DFT results

We ran r2SCAN on hexagonal ScPd$_{6}$Si$_{4}$ in P$\bar{6}$m2, No. 187 and found that its real permittivity ε′ at 633 nm is 2.3 and its imaginary part of the dielectric function at 633 nm is 17.

When tetragonal WRhNi$_{2}$ in I4/mmm, No. 139 (-0.5% isotropic strain within the (100) plane) is calculated with PBEsol, the average Fermi velocity is 3.266 10⁵ m/s, the energy difference ΔE with respect to the unstrained lattice is 0.632 meV/atom and the half-trace of the in-plane stress tensor (compression negative) is -1.656 GPa.

When orthorhombic AgGa$_{4}$ in Cmcm, No. 63 is calculated with r2SCAN, the free-carrier plasma frequency is 6.20 eV, the rms band velocity at the Fermi level is 9.77 ×10⁵ m/s, the ρλ is 13.1 ×10⁻¹⁶ Ω m², the lowest Drude plasma frequency is 5.23 eV, the largest principal value of ω$_{p}$ is 7.15 eV and the resistivity × MFP along the best axis is 10.1 ×10⁻¹⁶ Ω m².

We ran HSE06 + spin-orbit coupling on hole carriers in aluminium chloride in C2/m and found that its thermopower S with 1e+18 carriers/cm³ at 600 K is 769 uV/K, its thermopower S with 1e+19 carriers/cm³ at 600 K is 571 uV/K, its thermopower S with 1e+20 carriers/cm³ at 600 K is 376 uV/K and its thermopower S with 1e+21 carriers/cm³ at 600 K is 199 uV/K.

When monoclinic YMoN$_{3}$ in C2/c, No. 15 is calculated with r2SCAN, the elastic constant C$_{11}$ is 113 GPa, the elastic constant C$_{12}$ is 36.6 GPa, the elastic constant C$_{13}$ is 56.9 GPa, the elastic constant C$_{22}$ is 89.3 GPa, the elastic constant C$_{23}$ is 33.0 GPa and the elastic constant C$_{33}$ is 251 GPa.

When Tl2ZnBr3Cl in P21/m is calculated with r2SCAN+rVV10, the convex hull distance ΔE$_{hull}$ is 9 meV/atom, the cohesive energy is 2.81 eV atom⁻¹, the theoretical density is 5.75 g/cm³ and the ΔE$_{f}$ with SOC is -1.020 eV atom⁻¹.

We ran r2SCAN on TmCuSn in P63/mmc and found that its average volume per atom is 20.9 Å³/atom.

We ran r2SCAN with HSE06 band edges on S$_\text{F}$ in tetragonal Li$_{2}$GeF$_{6}$ in P4$_{2}$/mnm, No. 136 (8j, frac. coords. 0.31 0.31 0.35) (remark: further charges may be stable) and found that its (-1/0) CTL above the VBM is 5.62 eV and its (-1/0) CTL below the CBM is 3.19 eV.

When the (100) surface of tetragonal MoPt$_{8}$ in I4/mmm, No. 139 (8.3-Å-thick slab) is calculated with PBEsol, the E$_{vac}$ − E$_{F}$ is 5.44 eV.

We ran r2SCAN on Heusler Co$_{2}$ZrAl and found that its vibrational free energy F$_{vib}$ at T = 50 K is 40 meV/atom, its vibrational free energy F$_{vib}$ at T = 100 K is 39 meV/atom, its vibrational free energy F$_{vib}$ at T = 200 K is 26 meV/atom, its vibrational free energy F$_{vib}$ at T = 298 K is 4 meV/atom, its vibrational free energy F$_{vib}$ at T = 600 K is -107 meV/atom and its vibrational free energy F$_{vib}$ at T = 1000 K is -312 meV/atom.

When ThIBr3 in C2/m is calculated with r2SCAN+rVV10, the abs(C$_{Q}$) for I is 330 MHz and the maximum iodine nuclear quadrupole resonance (NQR) frequency is 95.2 MHz.

When tetragonal Ba$_{2}$PtZn$_{3}$Ga$_{4}$ in P$\bar{4}$m2, No. 115 is calculated with r2SCAN, the average volume per atom is 21.8 Å³/atom.

We ran r2SCAN on tetragonal TiIrCu$_{2}$ in P4/mmm, No. 123 and found that its heat of formation is -0.33 eV atom⁻¹.

We ran r2SCAN+U on CaCo(CO3)2 in R-3 and found that its rate of change of the top mode's frequency with pressure is 4.9 cm-1/GPa, its Grüneisen constant of the highest-frequency vibration is 0.34, its lowest mode gamma of vibrations at 50 cm-1 or higher is -1.0 and its K is 100 GPa.

When BaSrTi$_{2}$O$_{6}$(100) [perovskite (110)] on top of ilmenite-type CaSnO$_{3}$(10$\bar{1}$4) is calculated with r2SCAN+rVV10 with HSE06 band edges, the VBO (BaSrTi$_{2}$O$_{6}$ − CaSnO$_{3}$) is 0.42 eV and the CBO (BaSrTi$_{2}$O$_{6}$ − CaSnO$_{3}$) is -1.07 eV.

When tetragonal ScRhPtIn in I$\bar{4}$m2, No. 119 is calculated with r2SCAN, the elastic constant C$_{11}$ is 232 GPa, the elastic constant C$_{12}$ is 124 GPa, the elastic constant C$_{13}$ is 132 GPa, the elastic constant C$_{33}$ is 236 GPa, the elastic constant C$_{44}$ is 88.5 GPa and the elastic constant C$_{66}$ is 103 GPa.

We ran r2SCAN on CsNa3TiO4 in P-1 and found that its G-modulus is 22.4 GPa, its Young's modulus is 58.1 GPa, its Poisson's ratio is 0.30, its theoretical density is 3.50 g/cm³, its K is 46.5 GPa and its universal elastic anisotropy index is 0.25.

We ran r2SCAN+rVV10 and r2SCAN on triclinic SnS in P$\bar{1}$, No. 2 and found that its wavenumber ν̃ of the most intense IR line is 102 cm⁻¹, its integrated molar absorption coefficient of the strongest IR band is 370 km/mol, its IR intensity summed over all modes is 1650 km/mol and its ω$_{LO}$,max is 292 cm⁻¹.

When tetragonal LaMoO$_{4}$ in I4$_{1}$/a, No. 88 is calculated with r2SCAN+U, the 5d orbital population per La atom (occupied states) is 1.1, the occupied La 5d band centre relative to the VBM is -5.07 eV, the 4f orbital population per La atom (occupied states) is 0.2, the occupied La 4f band centre relative to the VBM is -4.07 eV, the 4d orbital population per Mo atom (occupied states) is 3.6 and the occupied Mo 4d band centre relative to the VBM is -5.42 eV.

We ran r2SCAN+rVV10 on monolayer WSSe (Se side down) contacted by Rh(110) and found that its unrelaxed W$_{sep}$ is 1.31 J/m², its height of the monolayer above the substrate surface is 2.32 Å, its work function Φ of the contact is 4.58 eV and its shift of the vacuum level caused by the 2D overlayer is 0.461 eV.

When trigonal TlScGeI$_{6}$ in P312, No. 149 is calculated with r2SCAN + spin-orbit coupling, the electronic band gap at the r2SCAN+SOC level is 2.07 eV.

We ran r2SCAN+U on monoclinic MnTiO$_{4}$ in P2/c, No. 13 and found that its hole mass m$_{h}$ at 16 degrees from [101] is 1.7 m0, its hole mass m$_{h}$ at 10 degrees from [10$\bar{1}$] is 4.2 m0 and its b-axis hole effective mass is 15 m0.

We ran r2SCAN on orthorhombic YScZr$_{2}$N$_{4}$ in Imma, No. 74 and found that its imaginary dielectric function ε$_{2}$ (interband only) at 0.5 eV is 11, its imaginary dielectric function ε$_{2}$ (interband only) at 0.75 eV is 4.5, its imaginary dielectric function ε$_{2}$ (interband only) at 1 eV is 3.1, its imaginary dielectric function ε$_{2}$ (interband only) at 1.25 eV is 1.8, its imaginary dielectric function ε$_{2}$ (interband only) at 1.5 eV is 1.1 and its imaginary dielectric function ε$_{2}$ (interband only) at 2 eV is 0.50.

We ran r2SCAN+rVV10 on CaLa2P in R-3m and found that its V$_{zz}$(Ca) is 0.67 ×10²¹ V/m², its EFG asymmetry (Ca) is 0.00, its abs(C$_{Q}$) for Ca is 0.657 MHz, its maximum calcium nuclear quadrupole resonance (NQR) frequency is 0.141 MHz, its V$_{zz}$(La) is 4.25 ×10²¹ V/m² and its EFG asymmetry (La) is 0.00.